DFT results

Q: What does r2SCAN give for CuAu6Al2 (Fmmm)?
A: The absorption of a small sphere in water (400 to 700 nm) is 22 μm²/μm³ and the absorption of a small sphere in water (700 to 1350 nm) is 2.3 μm²/μm³.

Task: estimate the r2SCAN result for PrZn2Al2 (I4/mmm).
Answer: absorption of a small sphere in water (400 to 700 nm) 12 μm²/μm³ and absorption of a small sphere in water (700 to 1350 nm) 4.8 μm²/μm³

Q: What does r2SCAN give for Ti5Si2P2 (Cmce)?
A: The absorption of a small sphere in water (400 to 700 nm) is 14 μm²/μm³ and the absorption of a small sphere in water (700 to 1350 nm) is 5.8 μm²/μm³.

Task: estimate the r2SCAN result for Y3Cu4Si2 (C2/m).
Answer: absorption of a small sphere in water (400 to 700 nm) 28 μm²/μm³ and absorption of a small sphere in water (700 to 1350 nm) 4.4 μm²/μm³

Task: estimate the r2SCAN result for Ni2HfGe (P6_3/mmc).
Answer: absorption of a small sphere in water (400 to 700 nm) 13 μm²/μm³ and absorption of a small sphere in water (700 to 1350 nm) 5.9 μm²/μm³

Q: What does r2SCAN give for Zr2NbZn (P4/mmm)?
A: The absorption of a small sphere in water (400 to 700 nm) is 14 μm²/μm³ and the absorption of a small sphere in water (700 to 1350 nm) is 5.5 μm²/μm³.

Task: estimate the r2SCAN result for MgAu2Ga3 (Immm).
Answer: absorption of a small sphere in water (400 to 700 nm) 11 μm²/μm³ and absorption of a small sphere in water (700 to 1350 nm) 2.9 μm²/μm³

Task: estimate the r2SCAN result for Ni5CuZn6 (Cmmm).
Answer: absorption of a small sphere in water (400 to 700 nm) 26 μm²/μm³ and absorption of a small sphere in water (700 to 1350 nm) 5.4 μm²/μm³

Task: estimate the r2SCAN result for TiNb2Al2 (P4/mbm).
Answer: absorption of a small sphere in water (400 to 700 nm) 13 μm²/μm³ and absorption of a small sphere in water (700 to 1350 nm) 6.3 μm²/μm³

Task: estimate the r2SCAN result for TaPdGe (Pnma).
Answer: absorption of a small sphere in water (400 to 700 nm) 13 μm²/μm³ and absorption of a small sphere in water (700 to 1350 nm) 5.0 μm²/μm³

Q: What does r2SCAN give for Y2CoGe4 (Amm2)?
A: The absorption of a small sphere in water (400 to 700 nm) is 12 μm²/μm³ and the absorption of a small sphere in water (700 to 1350 nm) is 6.6 μm²/μm³.

Q: What does r2SCAN give for SrMgIn2Ga2 (P-3m1)?
A: The absorption of a small sphere in water (400 to 700 nm) is 11 μm²/μm³ and the absorption of a small sphere in water (700 to 1350 nm) is 3.9 μm²/μm³.